compound, space group, method, remark, net moment per formula unit [μB]
chromium tungsten fluoride (CrWF7), "C2221, #20", r2SCAN+U+rVV10, -, 0.00
potassium manganese sulfide (K2Mn3S4), "P2/c, #13", DFT-r2SCAN, -, 0.00
AsMn3Sb2, "P63/mmc, #194", DFT-r2SCAN, -, 11.21
intermetallic Sc3IrAg, "Cmcm, #63", DFT-r2SCAN, -, 1.26
Cl3CuIMn, "P1, #1", DFT-r2SCAN, another spin order may be lower, 4.00
ClCr2ISe2, "Pmm2, #25", r2SCAN+rVV10, -, 6.0
nickel manganese oxide (NiMn4O8), "C2/m, #12", r2SCAN+U, -, 4.00
LiZrPdGa, F-43m, DFT-HSE06, -, 0.00